RbCdP in P4/nmm, keeping the KCdP lattice by HSE06 hybrid DFT -> theoretical minimum direct band gap 1.260 eV